Calculated properties

non-crystalline Si₀.₅K₀.₃B₀.₂O₁.₄₅ by r2SCAN+rVV10 (remark: a learned potential made the glass; the cells have voids) -> harmonic specific heat at 500 K 0.956 J/g·K, harmonic specific heat at 600 K 1.01 J/g·K
Ca₆MnO₈ (Fm3̄m), calculated at 600 K by r2SCAN+U -> cubic force at classical thermal amplitudes (% of harmonic) 21, 4ph percentage of the scattering rate of heat-carrying modes 7, tunnelling contribution as a percentage of thermal conductivity 13
ZrTi₄Cu (P4/mmm) by r2SCAN -> elastic constant C11 187 GPa, elastic constant C12 62.9 GPa, elastic constant C13 98.1 GPa, elastic constant C33 145 GPa, elastic constant C44 65.6 GPa, elastic constant C66 35.4 GPa
Ti₄CN₃ (R3̄m) by r2SCAN -> electron-phonon resistivity at 300 K along the direction of highest conductivity 17.25 μΩ·cm
CaPtAu₂ (P4/mmm) by r2SCAN -> EFG tensor eigenvalue V_zz for Ca 1.38 ×10²¹ V/m², EFG asymmetry (Ca) 0.00, magnitude of the Ca quadrupole coupling constant 1.36 MHz, highest zero-field quadrupole resonance frequency of the Ca nuclei 0.291 MHz
4H-SiC (P6₃mc), substitutional vanadium impurity at the silicon site by the study of a defect (r2SCAN, against HSE06's band edges) -> defect formation energy E_f (E_F at midgap, most favorable chemical potentials) 2.74 eV, mid-gap defect formation energy minimised over sites and allowed chemical potentials 2.74 eV
Dy2Co7B3 (P6/mmm) by r2SCAN -> ΔE_f -0.34 eV atom⁻¹
BaAu₂Al₃ (C2/m) by r2SCAN -> 400–700 nm absorption cross section per volume of a sphere in water in the small-particle limit 17 μm²/μm³, 700–1350 nm absorption cross section per volume of a sphere in water in the small-particle limit 4.1 μm²/μm³
Ge₃S₂Se₄ (P3̄m1) by r2SCAN+rVV10 -> calculated energy gap 0.00 eV
Ta₂CoSi₂ (C2/m) by optPBE-vdW -> near-Fermi-level density of states (DOS, window half-width ≈ 0.2 eV) 0.493 states/eV per atom
In₂Se₃ (Cm) by r2SCAN+rVV10 -> shear modulus 15 GPa, Young's modulus (Y) 39 GPa
Sr₅YS₆ (C2/m) by r2SCAN+rVV10 -> d_NN(Y–S) 2.83 Å, d_NN(Sr–S) 2.95 Å
a-Ho₀.₈Ta₀.₂O₁.₇/Si interface by r2SCAN (remark: a learned potential made the glass; this method failed its lab check) -> volumetric mass density of the gate dielectric 8.463 g/cm³, optical permittivity of the dielectric 3.888
NiC2O4 (P21/c) by r2SCAN+U -> rms vibrational amplitude of nickel along a single axis at T = 0 K 0.042 Å, rms vibrational amplitude of carbon along a single axis at T = 0 K 0.051 Å, rms vibrational amplitude of oxygen along a single axis at T = 0 K 0.057 Å
HfTi2Te6 (P-31m), -1% biaxial strain in the (0001) plane by LDA -> near-Fermi-level density of states (DOS, window half-width ≈ 0.2 eV) 0.475 states/eV per atom
GdCuO₂ (P6₃/mmc) by HSE06 -> net magnetization 1.75 μ_B/atom
Rb2NaAl6F21 (C2), Nd on Na's site by r2SCAN with HSE06 band edges (remark: further charges may be stable; By its imaginary polar vibration the perfect crystal would distort at 0 K, and these numbers are for the undistorted form) -> number of unpaired electrons outside 4f shells in charge state +2 0.00, number of unpaired electrons outside 4f shells in charge state +1 1
LaAlWO₆ (P312), (112̄0) surface plane, 7.6 Å thin film by HSE06 -> calculated energy gap 4.34 eV
OsTe₂ (Pnnm), conduction electrons by r2SCAN + SOC (remark: The undoped crystal's own electrons and holes change the coefficient by 10 μV/K or more up to 10¹⁹ per cm³ at 900 K, and the second set's often at heavier doping and lower temperature too. Those values hang on the gap, and on giving electrons and holes the same relaxation time. r2SCAN usually makes a gap too narrow. HSE06 gives these bands a gap of 1.07 eV) -> maximum power factor per unit relaxation time (PF/τ) at 300 K 12 ×10¹⁰ W/(m K² s), maximum power factor per unit relaxation time (PF/τ) at 600 K 37 ×10¹⁰ W/(m K² s), maximum power factor per unit relaxation time (PF/τ) at 900 K 64 ×10¹⁰ W/(m K² s)
BaMgZn₃ (P4₂/mmc) by r2SCAN -> reflectivity at 450 nm 62 %, reflectivity at 550 nm 62 %, reflectivity at 633 nm 59 %, reflectivity at 650 nm 59 %
AgIn4AlTe8 (P-42m), at 300 K by r2SCAN+rVV10 -> phonon thermal conductivity (κ_ph) 1.8 W/mK, isotopically pure lattice thermal conductivity 1.8 W/mK, κ_ph with boundary scattering for 100 nm grains 1.2 W/mK, thermal diffusivity α (lattice only) 1.5 mm²/s, isochoric volumetric heat capacity 1.17 MJ/(m³ K), heat-capacity-weighted anharmonic linewidth-to-frequency ratio in percent 1.7
RhCu4 (I4/mmm) by PBEsol -> near-Fermi-level density of states (DOS, window half-width ≈ 0.2 eV) 0.800 states/eV per atom, VRH shear modulus G 61.13 GPa, Hill-averaged Young's modulus 165.4 GPa, elastic stiffness c11 259.1 GPa, elastic stiffness c12 142.0 GPa, elastic stiffness c13 171.8 GPa
Zr₃S₂Se₄ (P3̄m1), lattice parameters set to Pt₃S₂Se₄ values by HSE06+D3(BJ) (remark: doubtful: it relaxed to a cell whose proportions differ from the given one's by over 8%) -> lowest zone-center optical phonon frequency (negative if imaginary) 71.87 cm⁻¹
TiV₂Ni (P4mm) by r2SCAN -> reflectance dip wavelength 440 nm, dip reflectance 53 %